Calculated properties

La2Co3PtAs4 [P-4m2], neutral Co vacancy (4-fold site), 30-atom cell, from the pure elements | PET-OMat-S (machine-learned potential) | formation energy: -0.10 eV
SnPdCa [Pnma] | r2SCAN | second-order elastic constant C11: 104 GPa | second-order elastic constant C12: 34.1 GPa | second-order elastic constant C13: 57.1 GPa | second-order elastic constant C22: 124 GPa | second-order elastic constant C23: 73.6 GPa | second-order elastic constant C33: 115 GPa
covellite copper(II) sulfide [P63/mmc], (10-11) surface plane, terminated by Cu (out of CuS), with Cu, CuS2, CuS2, Cu, CuS and CuS beneath | r2SCAN | work function φ: 5.14 eV
Fe4MgSc [F-43m] | r2SCAN (remark: metallic, and in good metals electrons carry most of the heat) | Pugh ratio (K/G): 1.76 | longitudinal wave speed cL: 5.78 km s⁻¹ | S-wave velocity VS: 3.29 km s⁻¹ | average speed of sound: 3.66 km s⁻¹ | Debye temperature: 445 K | minimal lattice thermal conductivity (k_min): 1.1 W/(m K)
NbNaSe2 [P63/mmc], conduction-band electrons | r²SCAN with spin–orbit coupling (remark: The undoped crystal's own electrons and holes change the coefficient by 10 μV/K or more up to 10¹⁸ per cm³ at 600 K and up to 10¹⁹ at 900 K, and the second set's often at heavier doping and lower temperature too. Those values hang on the gap, and on giving electrons and holes the same relaxation time. r2SCAN usually makes a gap too narrow. HSE06 gives these bands a gap of 0.97 eV) | thermopower at 900 K for a doping level of 1e+19 cm⁻³: -479 uV/K | thermopower at 900 K for a doping level of 1e+20 cm⁻³: -342 uV/K | thermopower at 900 K for a doping level of 1e+21 cm⁻³: -154 uV/K
Be2Ge5N8 [Pmn21], (010) surface plane | r2SCAN | surface IP: 5.78 eV
Fe9ZrSc2 [R-3m] | r2SCAN | incompressibility: 131 GPa
Na2RbCsS2 [P4mm] | SOGGA11 | lowest q = 0 optical phonon frequency ν_opt (minus sign if imaginary): 25.00 cm-1 | average high-frequency dielectric constant: 3.672 | mean long-wavelength refractive index: 1.916 | signed birefringence (nε − nω): -0.136
Ni3IrSc2 [R-3m] | PBEsol | lowest q = 0 optical phonon frequency ν_opt (minus sign if imaginary): 89.85 cm-1 | phonon resistivity ρph perpendicular to c at room temperature: 34.07 μΩ·cm | phonon resistivity ρph parallel to c at room temperature: 35.39 μΩ·cm | electron-phonon coupling parameter: 0.426 | electronic mean free path at room temperature: 3.616 nm
Bi2FeGaO6 [P21/c] | r²SCAN+U | avg. spin mag. moment per Fe (own + induced): 5 Bohr magnetons
InCuNi2 [Pmmm] | HSE06 | electronic density of states near the Fermi level (within about 0.2 eV): 0.299 states/eV per atom | average Fermi velocity: 7.077 10⁵ m/s
K3SiH7 [C2/m] | HSE06 | calculated band gap Eg: 3.50 eV
Mg6Ag5Zn [P2/m] | r2SCAN | average atomic basin volume of magnesium from Bader analysis: 6.3 Å³ | average atomic basin volume of silver from Bader analysis: 30.0 Å³ | average atomic basin volume of zinc from Bader analysis: 27.2 Å³
TiMgCu2S4 [I-42m], F replacing S (FS) | r²SCAN with HSE06 band edges (remark: further charges may be stable) | full width at half maximum of the emission band at room temperature for hole capture at charge 0: 0.26 eV
MnP-type palladium monogermanide [Pnma], 300 K | r2SCAN | median heat-carrier MFP: 21 nm | thermal-conductivity-weighted median phonon group velocity: 2.2 km s⁻¹ | median phonon lifetime (heat-carrying modes): 8.3 ps
MnPd3O6 [Cmmm] | HISS (remark: doubtful) | calculated band gap Eg: 1.64 eV